DFT results

1. InGaO2 (space group R3m): PW91 unit-cell volume (hexagonal axes, 12 atoms) 207.1 Å³
2. HgVO$_{3}$ (space group R$\bar{3}$): r2SCAN+U unit-cell volume (hexagonal axes, Z = 6) 533.4 Å³
3. Bi$_{2}$Si$_{2}$O$_{7}$ (space group P2$_{1}$/c): r²SCAN unit-cell volume 306.2 Å³, number of formula units Z 2, volume per atom 13.92 Å³
4. W$_{5}$Ge$_{3}$ (space group P6$_{3}$/mcm): PET-OMat-S (machine-learned potential) unit-cell volume (16 atoms) 250.4 Å³
5. BaSr$_{3}$RhAu (space group Pmm2): PBEsol unit-cell volume (Z = 1) 204.7 Å³
6. RbSbO$_{2}$ (space group C2/c): r²SCAN unit-cell volume 337.4 Å³, number of formula units Z 4, volume per atom 21.09 Å³
7. KGeI$_{2}$Br (space group P4/mmm): PBEsol (remark: doubtful) unit-cell volume (Z = 1) 182.6 Å³
8. Ba2SbNbO6 (space group C2/m): MACE-MPA-0+D3(BJ) (machine-learned potential) unit-cell volume (Z = 2) 312.3 Å³, volume per atom 15.61 Å³
9. Sr$_{2}$RuCoSi$_{2}$ (space group P$\bar{4}$m2): HSE12s unit-cell volume (6 atoms) 145.2 Å³
10. ZnTe (space group F$\bar{4}$3m): Stillinger-Weber (force field) unit-cell volume 227.1 Å³, number of formula units Z 4, volume per atom 28.39 Å³
11. Zr$_{4}$AsP$_{3}$ (space group Pm$\bar{3}$m): r²SCAN unit-cell volume 151.8 Å³, number of formula units Z 1, volume per atom 18.98 Å³
12. Hf$_{3}$ZrO$_{8}$ (space group I$\bar{4}$2m): r2SCAN+SOC unit-cell volume 267.4 Å³, number of formula units Z 2
13. MnP-type PdSi (space group Pnma): r²SCAN unit-cell volume 118.3 Å³, number of atoms in the cell 8
14. BaCa$_{7}$N$_{4}$ (space group P2$_{1}$/m): LDA unit-cell volume 538.6 Å³, number of formula units Z 2, volume per atom 22.44 Å³
15. MgZr$_{3}$P$_{4}$ (space group Pm$\bar{3}$m): r²SCAN unit-cell volume (8 atoms) 149.3 Å³
16. Mg$_{4}$Hf$_{3}$ZrCu$_{3}$AgIn$_{4}$ (space group R3m): PET-OMAD-S (machine-learned potential) unit-cell volume (hexagonal axes) 901.2 Å³, number of atoms in the cell 48
17. A-type Y$_{2}$O$_{3}$ (space group P$\bar{3}$m1): PBE unit-cell volume 68.81 Å³, number of formula units Z 1
18. Na3Cu7S7 (space group R3m): r²SCAN unit-cell volume (hexagonal axes) 878.7 Å³, number of formula units Z 3
19. BaMg(BF$_{4}$)F$_{3}$ (space group R$\bar{3}$): r²SCAN unit-cell volume (hexagonal axes) 823.2 Å³, number of atoms in the cell 60, volume per atom 13.72 Å³
20. NiCuGe (space group Amm2): SevenNet-l3i5 (machine-learned potential) unit-cell volume 171.6 Å³, number of formula units Z 4
21. Fe$_{3}$Pd$_{4}$ (space group C2/m): r²SCAN unit-cell volume (Z = 2) 195.3 Å³
22. BeTe$_{3}$ (space group P$\bar{4}$2$_{1}$m): PBE unit-cell volume (Z = 2) 254.2 Å³, volume per atom 31.77 Å³
23. Pd2PtCu (space group Cmcm): r²SCAN unit-cell volume 228.3 Å³, number of atoms in the cell 16
24. CaTi$_{2}$Pd$_{9}$ (space group P4/mmm): r²SCAN unit-cell volume (12 atoms) 186.1 Å³